Calculated properties

[MACE-MPA-0 (machine-learned potential)] AlN: unit-cell volume (4 atoms) = 42.71 Å³
[optB88-vdW] Pt₂NCl (#115): unit-cell volume (4 atoms) = 63.43 Å³, volume per atom = 15.86 Å³
[PET-MAD-S 1.6 (machine-learned potential)] Ir₂SnPb₇ (#8): unit-cell volume = 531.7 Å³, number of atoms in the cell = 20
[r2SCAN+rVV10] Pb2CuO2Br2 (P21/m): unit-cell volume = 297.4 Å³, number of formula units Z = 2
[MACE-MPA-0 (machine-learned potential)] ZrRh (#221): unit-cell volume = 36.06 Å³, number of atoms in the cell = 2
[PET-MAD-S 1.6 (machine-learned potential)] TiO₂(B) (#12): unit-cell volume (Z = 8) = 285.0 Å³, volume per atom = 11.88 Å³
[HSE] CaHfBi₂ (#12): unit-cell volume = 237.9 Å³, number of formula units Z = 2
[GGA-PBEsol] Cd₅ZnSSe₅ (#156): unit-cell volume = 317.9 Å³, number of atoms in the cell = 12
[r²SCAN] RaSiI (#82): unit-cell volume (Z = 8) = 1093 Å³, volume per atom = 45.54 Å³
[r2SCAN+U] attakolite (CaMnAl₄SiO₃(PO₄)₃(OH)₅): unit-cell volume (140 atoms) = 1319 Å³
[HSE] Zr₄B₂TeSe (#187): unit-cell volume (8 atoms) = 145.6 Å³
[HSE12] Ag₂CuPS₄ (#82): unit-cell volume = 323.8 Å³, number of formula units Z = 2, volume per atom = 20.24 Å³
[GGA-PBEsol] CaSr₃S₄ (#123): unit-cell volume = 205.6 Å³, number of formula units Z = 1
[r2SCAN+rVV10] BaMgTe2 (I4/mcm): unit-cell volume (Z = 4) = 527.2 Å³, volume per atom = 32.95 Å³
[PET-OMat-S (machine-learned potential)] PbGePAs (#8): unit-cell volume (Z = 2) = 184.9 Å³
[MACE-MPA-0 (machine-learned potential)] Y₇CoIrTe₂ (#8): unit-cell volume (Z = 2) = 587.5 Å³
[r²SCAN] KZnSeF (#186): unit-cell volume = 178.0 Å³, number of atoms in the cell = 8
[MACE-MPA-0 (machine-learned potential)] Ni2Cu5 (Immm): unit-cell volume = 163.1 Å³, number of formula units Z = 2
[r²SCAN] CdZn₂O₃ (#44): unit-cell volume = 157.2 Å³, number of formula units Z = 2
[HSE] Zr₂Zn₃Ge (#25): unit-cell volume (6 atoms) = 102.7 Å³
[SevenNet-0 (machine-learned potential)] Y₂Pd₆In (#164): unit-cell volume = 174.3 Å³, number of formula units Z = 1
[r²SCAN] ZrFe6Ga6 (Immm): unit-cell volume = 362.2 Å³, number of formula units Z = 2, volume per atom = 13.93 Å³
[GGA-PBEsol] Ti₄AlC₂Bi (#187): unit-cell volume (Z = 1) = 116.6 Å³
[DFT-LDA] PtNi3Ge2 (P4mm): unit-cell volume (6 atoms) = 74.64 Å³